Calculated properties

[HSE06] monoclinic C₁₂H₈AgN₂O₄ [P2₁/c]: largest absolute integrated magnetization in any Ag atomic sphere = 0.49 μ_B
[r2SCAN] hexagonal ScCuSn [P6₃mc]: real relative permittivity (n² − k²) at 633 nm = 3.9, ε″(633 nm) = 34
[PBEsol] monoclinic MgZnCd₅Te₇ [Cm]: min. optical phonon freq. at Γ (imag. as negative) = 23.20 1/cm
[r2SCAN+rVV10] orthorhombic Sr₃Ag₄Sb₄ [Immm]: second-order elastic constant C11 = 100 GPa, second-order elastic constant C12 = 45.5 GPa, second-order elastic constant C13 = 25.1 GPa, second-order elastic constant C22 = 91.4 GPa, second-order elastic constant C23 = 34.7 GPa, second-order elastic constant C33 = 112 GPa
[HSE06] monoclinic ruthenium diselenide [P2₁/m]: theoretical band gap of the monolayer = 1.68 eV
[r2SCAN] tetragonal Sr₂Pd₃AgIn₄ [P4̄m2]: real relative permittivity (n² − k²) at 633 nm = -13, ε″(633 nm) = 12
[HSEsol] hexagonal BaRh₃Ge₂ [P6/mmm]: c44 = 85.69 GPa, VRH Poisson's ratio = 0.270, longitudinal sound speed in the polycrystalline material = 5.300 km s⁻¹, transverse sound velocity vt of the polycrystalline aggregate = 2.977 km s⁻¹, Debye temperature (elastic) = 379.1 K
[r2SCAN+U] NdCoB5O10 [P21/c]: θCW without 4f moments = 8.1 K